CrRu3 [Pm-3m] | LAK | volume of the conventional unit cell: 54.46 Å³ | number of atoms in the cell: 4
Nb2O5 [Cmcm] | HSE | unit cell volume (Z = 4): 392.3 Å³ | volume per atom: 14.01 Å³
Cs4AuCuAs2 [C2/m] | r²SCAN | volume of the unit cell: 573.6 Å³ | number of formula units Z: 2 | volume per atom: 35.85 Å³
Pt7Ni2 [P-31m] | MEAM (force field) | volume of the unit cell (9 atoms): 128.1 Å³
Mg3Pt5B [P-62m] | r²SCAN | unit cell volume (9 atoms): 131.1 Å³ | volume per atom: 14.57 Å³
CdH2P2O7 [C2/c] | r²SCAN | volume of the conventional unit cell (48 atoms): 547.2 Å³
TiZnIn2 [P4/mmm] | HSE | unit cell volume (Z = 1): 74.52 Å³ | volume per atom: 18.63 Å³
InAl7N5As3 [Pm] | r²SCAN+D3(BJ) | cell volume (16 atoms): 236.1 Å³